First-principles data

When LaZrNi2 (P4/mmm, #123) is calculated with DFT (r2SCAN), the volume of the unit cell is 76.04 Å³ and the number of formula units Z is 1.